Calculated properties

Ba2SrTi3O9 (space group P4/mmm) | rigid-ion Morse (force field) | volume of the conventional unit cell 188.6 Å³ | number of formula units Z 1
TaPd5 (space group Cmmm) | HSE06 | volume of the conventional unit cell (12 atoms) 181.7 Å³
CaZnGe2O6 (space group R-3) | r²SCAN | cell volume V (hexagonal axes, 30 atoms) 370.9 Å³ | volume per atom 12.36 Å³
VTaSi4 (space group Amm2) | PBE | conventional cell volume (12 atoms) 170.5 Å³ | volume per atom 14.20 Å³
CdMg2Bi2 (space group P-3m1) | LDA | volume of the conventional unit cell (5 atoms) 138.2 Å³ | volume per atom 27.65 Å³
Ti2C (space group P-3m1) | r²SCAN | cell volume (3 atoms) 39.83 Å³
NOF (space group P2_12_12_1) | vdW-DF3-opt2 | unit cell volume (12 atoms) 168.6 Å³
Ba2Au5BiSb2 (space group P-4m2) | PBEsol | unit-cell volume (10 atoms) 268.5 Å³
TlInRuH6 (space group P312) | MACE-MPA-0 (machine-learned potential) | unit cell volume (9 atoms) 116.1 Å³
Ga4TeSe2S (space group P3m1) | PBE+D3(BJ) | cell volume V 199.4 Å³ | number of formula units Z 1 | volume per atom 24.92 Å³
CsCl-type RuZr | revPBE | cell volume V (Z = 1) 35.36 Å³
SiCP2 (space group P2_1) | PBEsol | unit-cell volume 223.0 Å³ | number of atoms in the cell 16
Fe2Co2B3P (space group P21/m) | r²SCAN | unit cell volume 138.9 Å³ | number of atoms in the cell 16
InN | PBE | cell volume V 64.20 Å³ | number of formula units Z 2
Ti7MoN8 (space group Fm-3m) | r²SCAN | unit cell volume 610.6 Å³ | number of formula units Z 4
InTe (space group P6_3/mmc) | optB86b-vdW | cell volume V 288.6 Å³ | number of atoms in the cell 8
LuFe2CoC (space group P4/mmm) | PBEsol | unit cell volume 56.51 Å³ | number of atoms in the cell 5
AgAuGa2Te8 (space group P-1) | HSE06 (remark: doubtful: it relaxed to a cell whose proportions differ from the given one's by over 8%) | volume of the conventional unit cell (Z = 1) 354.5 Å³ | volume per atom 29.55 Å³
AgS2 (space group P-1) | r²SCAN+rVV10 | cell volume (Z = 4) 247.3 Å³ | volume per atom 20.61 Å³
NbAu (space group P4/mmm) | HISS | conventional cell volume 34.47 Å³ | number of atoms in the cell 2
KSbSeTe (space group R3m) | r²SCAN | unit cell volume (hexagonal axes, 12 atoms) 389.8 Å³
BaCuN (space group I4/mmm) | r²SCAN | volume of the conventional unit cell (24 atoms) 492.7 Å³
Na2PrErTe4 (space group P2/m) | r²SCAN+rVV10 | unit cell volume 255.4 Å³ | number of atoms in the cell 8
Ca3InO (space group Pm-3m) | r²SCAN | volume of the unit cell 114.8 Å³ | number of formula units Z 1
BeHg2Te3 (space group Cmc21) | PBEsol | conventional cell volume 710.5 Å³ | number of atoms in the cell 24 | volume per atom 29.60 Å³
half-Heusler MgNiBi (space group F-43m) | r²SCAN | conventional cell volume 238.6 Å³ | number of formula units Z 4 | volume per atom 19.88 Å³
Al5InP4As2 (space group Cm) | PET-OMat-S (machine-learned potential) | unit-cell volume 541.5 Å³ | number of atoms in the cell 24
alpha-quartz SiO2 (space group P3221) | PBEsol | unit-cell volume 116.1 Å³ | number of formula units Z 3
ScPd6Pb2 (space group P-62m) | PET-MAD-S 1.6 (machine-learned potential) | unit-cell volume 160.2 Å³ | number of formula units Z 1 | volume per atom 17.80 Å³
NbC (space group F-43m) | HSE06 | conventional cell volume 111.0 Å³ | number of atoms in the cell 8
LuRu2B2 (space group I4/mmm) | MS1 | unit cell volume 140.8 Å³ | number of atoms in the cell 10 | volume per atom 14.08 Å³
GeMg2Se3 (space group P-3m1) | PBEsol | volume of the unit cell 129.3 Å³ | number of formula units Z 1